{"compound": "Hf3TaSiC", "space_group": "Aem2", "method": "MS-PBEl", "unit-cell volume (24 atoms) [Å³]": 380.2, "volume per atom [Å³]": 15.84}